Computed values

At the r²SCAN level, rhombohedral Mg₁₃O₁₂(O₂) (space group R3̄) shows a net spin moment of 0.00 μB/atom. At the r²SCAN level, trigonal Mo₂IrO₆ (space group P3̄m1) (at a pressure of 7.5 GPa) (remark: not the ground state) shows a net spin moment of 0.43 μB/atom. At the HSE06 level, a 2D sheet of monoclinic TiMn₂S₆ (space group C2/m) (2-layer) shows a net spin moment of 0.67 μB/atom. At the SCAN+rVV10 level, orthorhombic NiAgF₄ (space group Cmmm) shows a net spin moment of 0.17 μB/atom.